Computed values

| Compound | Symmetry | Theory | Magnetic moment per formula unit [μB] |
|---|---|---|---|
| monoclinic Y3Bi5Se12 | Pm | r2SCAN+rVV10 | 0.00 |
| orthorhombic Rb2Pt(CN)4 | Imma | DFT-r2SCAN | 0.00 |
| CuGaSi2P4 | I-42m | HSE06+D3 | 0.00 |
| L12 Mn3Ir | Pm-3m | PBE+D3 | 1.31 |